Within r2SCAN+U, SrVMoO6 (P1, #1) is found to have a strontium phonon band centre of 119 cm^-1, a vanadium phonon band centre of 314 cm^-1, a molybdenum phonon band centre of 253 cm^-1 and an oxygen phonon band centre of 437 cm^-1.
HfTa2Al2 (P4/mbm, #127) was studied in r²SCAN, where its average interband dielectric loss factor ε″ over the 800–2500 nm band equals 21.
Within r²SCAN, iron ditelluride (C2/m, #12) is found to have a 3d-projected local density of states at the Fermi level per eV per iron atom of 0.78, a 5s-projected local density of states at the Fermi level per eV per tellurium atom of 0.013 and a 5p-projected local density of states at the Fermi level per eV per tellurium atom of 0.29.
Within r²SCAN, SrOsTeO6 (P312, #149) is found to have a formation enthalpy of -1.66 eV/atom.
rhombohedral LaCuO3 was studied in TM, where its density of states N(E) averaged over approximately EF ± 0.2 eV equals 0.272 states/eV per atom.
Within r2SCAN+rVV10, CuAu(101)/LaAlO3(10−10) (remark: this method failed a lab check: a work of adhesion's change between two substrates) is found to have a W_sep of 0.810 J/m^2, an effective work of adhesion min(W_sep, 2γ_metal) of 0.812 J/m^2 and a Young's contact angle of 115 degrees.
Within r²SCAN, SrZnIn2 (Cmcm, #63) is found to have an imaginary part of the dielectric constant due to interband transitions at 3 eV of 16 and an imaginary part of the dielectric constant due to interband transitions at 5 eV of 3.4.
Within r2SCAN+rVV10, C9H27Ge4 (R-3, #148) is found to have a formation enthalpy of -0.14 eV/atom.
Within GW (G0W0 from r2SCAN), ScAl7N8 (Cm) is found to have a VBM quasiparticle weight Z of 0.79 and a CBM quasiparticle weight Z of 0.83.
Li2TaO3 (Fddd, #70) was studied in r²SCAN, where its formation enthalpy equals -2.57 eV/atom.
A fluorine substitutional on sulfur (F_{S}) in ordered GeSe0.875S0.125 (P-1, #2) was studied in DD-RSH-CAM, where its charge-state transition level (+/-) referenced to the VBM equals 1.03 eV and its charge-state transition level (+/-) under the CBM equals 0.38 eV.
CaLaFeSbO6 (P1) was studied in r2SCAN+U, where its minimum antimony–oxygen bond distance d_min equals 1.98 angstrom, its minimum iron–oxygen bond distance d_min equals 2.05 angstrom, its minimum calcium–oxygen bond distance d_min equals 2.34 angstrom and its minimum lanthanum–oxygen bond distance d_min equals 2.38 angstrom.
Within r²SCAN, CuZr2N3 (P-6m2, #187) is found to have a net spin moment of 0.00 μ_B/atom.
CaCeAg2Br8 (P2/m) was studied in HSE06, where its computed band-gap energy equals 1.16 eV.
Within r²SCAN, Sr2CaAl (P4/mmm, #123) is found to have an EFG Vzz (Sr) of -0.01 ×10²¹ V/m², an EFG Vzz (Ca) of 0.41 ×10²¹ V/m², a ηQ(Ca) of 0.00, a magnitude of the Ca quadrupole coupling constant of 0.401 MHz, a max. NQR freq. (Ca) of 0.086 MHz and an EFG Vzz (Al) of -0.78 ×10²¹ V/m².
PbMn(SeO4)2 (R32, #155) was studied in HSE06, where its computed minimum direct band gap equals 4.53 eV and its computed band gap with SOC equals 3.92 eV.
Within HSE06 + spin-orbit coupling, conduction electrons in Na3TlO2 (Pnma, #62) is found to have a 900 K Seebeck coefficient when doped to 1e+18 carriers per cubic centimeter of -653 uV/K, a 900 K Seebeck coefficient when doped to 1e+19 carriers per cubic centimeter of -455 uV/K, a 900 K Seebeck coefficient when doped to 1e+20 carriers per cubic centimeter of -260 uV/K and a 900 K Seebeck coefficient when doped to 1e+21 carriers per cubic centimeter of -91 uV/K.
KBaPaO4 (I4mm, #107) was studied in r²SCAN, where its r2SCAN gap without SOC equals 3.70 eV.
Within r2SCAN+rVV10, NH4NO3 (P-421m) is found to have an energy above the convex hull of 209 meV/atom, a cohesive energy of the solid of 3.62 eV/atom and a mass density of 1.82 g/cm^3. Experimentally, it has a density of 1.666 g/cm³ (δ, rhombohedral or tetragonal, phase stable 84.2-125.2 C, measurement temperature uncertain). Experimentally, NH4NO3 (solid, Pmmn) has a cohesive energy of 2929.1 kJ/mol (enthalpy of atomisation at 298.15 K).
Within r²SCAN, MgBiAsO4 (Cm, #8) is found to have a CBM effective mass of 0.52 m₀.
SrCa2BiN (P4/mmm, #123) (at 600 K) was studied in r2SCAN+rVV10, where its intragranular κ_lat along the a axis (grain size 100 nm) equals 2.0 W/(m K), its lattice thermal conductivity along the b axis within a single 100 nm grain equals 2.0 W/(m K) and its lattice thermal conductivity along the c axis within a single 100 nm grain equals 1.5 W/(m K).
Within r²SCAN, YMgAg4 (C2/m, #12) is found to have a reflectance at 450 nm of 50 %, a reflectance at 550 nm of 53 %, a reflectance at 633 nm of 61 % and a reflectance at 650 nm of 62 %.
Within r2SCAN+rVV10, CsKTe5 (Cm) is found to have a ⟨V_Bader⟩(Cs) of 37.3 Å³, a ⟨V_Bader⟩(K) of 24.3 Å³ and a ⟨V_Bader⟩(Te) of 42.9 Å³.
the Ba3CaRuO6(01-12) surface (R-3c, #167) (terminated by O over Ba, from the bulk band edges) was studied in r²SCAN, where its surface IP equals 3.30 eV.
K2ScNpSe4 (P2/m) was studied in r2SCAN+rVV10, where its b-axis hole effective mass equals 0.26 m₀, its hole effective mass mh* at 2° from the (100) normal equals 5.8 m₀ and its hole mass 2° off the c-axis equals 20 m₀.
Within r²SCAN, Cs3AcTa2O8 (P-3m1, #164) is found to have a volume per atom of 22.4 Å³/atom.
The oxygen–aluminum complex (O_{N}–Al_{Si}) in sinoite (disilicon dinitride oxide) was studied in HSE06, where its Eb (positive = bound) for p-type limit, EF = Ev equals 0.77 eV, its Eb (positive = bound) for EF = Ev + Eg/2 equals 1.55 eV and its Eb (positive = bound) for neutral pair from neutral constituents equals 5.44 eV.
the hexagonal NiSb(10-11)/stannite Ag2ZnSnS4(110) interface was studied in r2SCAN+rVV10, where its shortest distance across the interface equals 2.19 angstrom and its interfacial dipole equals -1.34 eV.
Within r2SCAN with HSE06 band edges, a cerium vacancy (V_{Ce}) in zircon-type cerium(IV) silicate (in the growth that favours it most) is found to have a formation energy ΔEf with the Fermi level at the center of the bandgap of 8.23 eV.
K3La2NdTe6 (C2/m) was studied in r2SCAN+rVV10, where its minimum neodymium–tellurium bond distance d_min equals 3.19 angstrom, its minimum lanthanum–tellurium bond distance d_min equals 3.23 angstrom and its minimum potassium–tellurium bond distance d_min equals 3.50 angstrom.
Within rev-vdW-DF2, SrAl2GaSi (I4mm, #107) is found to have a formation enthalpy of -0.33 eV/atom.
Within SevenNet-0 (machine-learned potential), Co2NiMoO6 (R3) is found to have a volume per atom of 10.8 Å³/atom.